Computed values

Q: What does r²SCAN give for Ru4GeB (space group P4mm)?
A: The cell volume is 78.87 Å³ and the number of atoms in the cell is 6.

Q: What does r²SCAN give for Cu2Pd3Se4 (space group P21/c)?
A: The cell volume is 320.0 Å³ and the number of formula units Z is 2.